Simulation summary

- EuZnSi₂ [#141]: PBE+U unit cell volume (32 atoms) 633.6 Å³, volume per atom 19.80 Å³
- SnSTe [#12]: rVV10 volume of the conventional unit cell 351.6 Å³, number of formula units Z 4
- Ni5Al3 [Cmmm]: DFT (LDA) unit cell volume (Z = 2) 173.9 Å³
- Mo₄SnGeC₂ [#187]: DFT-r2SCAN unit cell volume 112.1 Å³, number of formula units Z 1
- fluorite CaF₂: vdW-DF-cx unit-cell volume (12 atoms) 161.4 Å³
- In4Ga4As4Bi3Sb [R3m]: PET-OMat-S (machine-learned potential) conventional cell volume (hexagonal axes, Z = 3) 1493 Å³, volume per atom 31.10 Å³
- In₂O [#166]: r²SCAN+D3(BJ) conventional cell volume (hexagonal axes) 357.5 Å³, number of atoms in the cell 18
- YbIn₂Se₄ [#66]: r²SCAN+rVV10 volume of the conventional unit cell 747.6 Å³, number of formula units Z 4
- Ba₂ZnSi₂O₇ [#15]: r²SCAN+D4 unit cell volume 708.0 Å³, number of atoms in the cell 48, volume per atom 14.75 Å³
- Ba2MgAu [Amm2]: DFT-r2SCAN unit cell volume 308.2 Å³, number of formula units Z 2, volume per atom 38.52 Å³
- HfZrAl [#194]: revTPSS unit cell volume 118.6 Å³, number of formula units Z 2
- Ir2O3 [P-1]: DFT-r2SCAN cell volume 661.8 Å³, number of atoms in the cell 60, volume per atom 11.03 Å³
- CoNiGeSi [#11]: SevenNet-0 (machine-learned potential) unit cell volume (Z = 2) 100.6 Å³, volume per atom 12.58 Å³
- Li₂ZnGeSe₄ [#121]: DFT-r2SCAN cell volume V (Z = 2) 368.1 Å³, volume per atom 23.01 Å³
- Pt2Sn3 [R-3c]: DFT-PBEsol unit cell volume (hexagonal axes, Z = 6) 677.3 Å³, volume per atom 22.58 Å³
- Si₃₁P₂Se₃₁S₃₂ [#1]: optB86b-vdW unit cell volume 2376 Å³, number of formula units Z 1